Computed values

We ran r2SCAN on CsVP2S7 [C2] (at 300 K) and found that its cubic anharmonic force as a percentage of the harmonic force at classical thermal displacements is 17, its percentage share of four-phonon interactions in the scattering of heat-conducting phonons is 21 and its percentage contribution of tunneling to thermal conductivity is 26.